DFT results

compound  space group  theory  450 nm reflectance [%]  550 nm reflectance [%]  633 nm reflectance [%]  650 nm reflectance [%]
La2RhPt9  Cmmm, No. 65  DFT (r2SCAN)  59  63  63  63